Calculated properties

[r²SCAN] Mn2PdN [Pmmn]: volume of the conventional unit cell (8 atoms) = 97.76 Å³, volume per atom = 12.22 Å³
[DFT-LDA] vacancy-ordered double perovskite Rb₂SnBr₆: volume of the unit cell = 1102 Å³, number of formula units Z = 4
[r2SCAN+SOC] Y₂Pt₃Zn [R3̄m, no. 166]: unit-cell volume (hexagonal axes) = 329.9 Å³, number of formula units Z = 3, volume per atom = 18.33 Å³
[MACE-MPA-0 (machine-learned potential)] LiMgHBr₂ [P2/m, no. 10]: cell volume V (Z = 1) = 103.4 Å³
[GGA-PBE] Li₄SrP₂ [R3̄m, no. 166]: cell volume V (hexagonal axes) = 377.7 Å³, number of formula units Z = 3
[r²SCAN] NaCuAl₂Te₄ [C2/m, no. 12]: cell volume = 987.2 Å³, number of formula units Z = 4
[HSE] Hf₂ZrN₄ [R3̄m, no. 166]: cell volume (hexagonal axes, 21 atoms) = 252.8 Å³
[r²SCAN] Ca₅Pd₂As [I4/mcm, no. 140]: volume of the unit cell (32 atoms) = 839.4 Å³